First-principles data

| formula | symmetry | theory | result |
|---|---|---|---|
| FeCoP4 | #10 | r²SCAN | average atomic basin volume of iron from Bader analysis 9.4 Å³; average atomic basin volume of cobalt from Bader analysis 9.8 Å³; average atomic basin volume of phosphorus from Bader analysis 14.4 Å³ |
| CrB-type manganese monoboride | - | r²SCAN | m(Mn) 2.16 μB; m(B) -0.11 μB |